Calculated properties

[HSE06 + spin-orbit coupling] pyrite-type SiP2 (space group Pa-3), valence-band holes: S at carrier concentration 1e+18 cm⁻³ and T = 300 K = 16 μV/K, S at carrier concentration 1e+19 cm⁻³ and T = 300 K = 16 μV/K, S at carrier concentration 1e+20 cm⁻³ and T = 300 K = 16 μV/K, S at carrier concentration 1e+21 cm⁻³ and T = 300 K = 15 μV/K
[HSE06 + spin-orbit coupling] KC3O5N4H (space group P-1), holes (remark: The holes are so heavy that they may hop rather than move in bands, which the calculation assumes): S at carrier concentration 1e+18 cm⁻³ and T = 300 K = 777 μV/K, S at carrier concentration 1e+19 cm⁻³ and T = 300 K = 579 μV/K, S at carrier concentration 1e+20 cm⁻³ and T = 300 K = 380 μV/K, S at carrier concentration 1e+21 cm⁻³ and T = 300 K = 178 μV/K
[r2SCAN + spin-orbit coupling] Ba3Y(BO3)3 (space group R-3), CB electrons: S at carrier concentration 1e+18 cm⁻³ and T = 300 K = -618 μV/K, S at carrier concentration 1e+19 cm⁻³ and T = 300 K = -420 μV/K, S at carrier concentration 1e+20 cm⁻³ and T = 300 K = -229 μV/K, S at carrier concentration 1e+21 cm⁻³ and T = 300 K = -75 μV/K
[r2SCAN + spin-orbit coupling] LuVO4 (space group Cmcm), valence-band holes: S at carrier concentration 1e+18 cm⁻³ and T = 300 K = 726 μV/K, S at carrier concentration 1e+19 cm⁻³ and T = 300 K = 528 μV/K, S at carrier concentration 1e+20 cm⁻³ and T = 300 K = 332 μV/K, S at carrier concentration 1e+21 cm⁻³ and T = 300 K = 152 μV/K
[HSE06 + spin-orbit coupling] BaLa2Ti3O10 (space group Cmcm), valence-band holes: S at carrier concentration 1e+18 cm⁻³ and T = 300 K = 688 μV/K, S at carrier concentration 1e+19 cm⁻³ and T = 300 K = 490 μV/K, S at carrier concentration 1e+20 cm⁻³ and T = 300 K = 295 μV/K, S at carrier concentration 1e+21 cm⁻³ and T = 300 K = 126 μV/K
[HSE06 + spin-orbit coupling] InGa7As8 (space group F-43m), electrons: S at carrier concentration 1e+18 cm⁻³ and T = 300 K = -152 μV/K, S at carrier concentration 1e+19 cm⁻³ and T = 300 K = -46 μV/K
[r2SCAN + spin-orbit coupling] ThCuPO (space group P4/nmm), valence-band holes (remark: The undoped crystal's own electrons and holes change the coefficient by 10 μV/K or more up to 10²⁰ per cm³ at 300 K, up to 10²⁰ at 600 K and up to 10²⁰ at 900 K, and the second set's often at heavier doping and lower temperature too. Those values, of which some even have their sign reversed, hang on the overlap, and on giving electrons and holes the same relaxation time. r2SCAN can close a real gap): S at carrier concentration 1e+18 cm⁻³ and T = 300 K = 0 μV/K, S at carrier concentration 1e+19 cm⁻³ and T = 300 K = 5 μV/K, S at carrier concentration 1e+20 cm⁻³ and T = 300 K = 37 μV/K, S at carrier concentration 1e+21 cm⁻³ and T = 300 K = 23 μV/K